Calculated properties

formula  space group  theory  volume of the unit cell (hexagonal axes, Z = 6) [Å³]
rhombohedral GaAlO3  R32, rhombohedral  PET-OMAD-S (machine-learned potential)  274.3